Computed values

BaLu2S4 (Cmcm)
functional: r2SCAN+rVV10
weight loss as sulfur in the first decomposition step: 5.2 %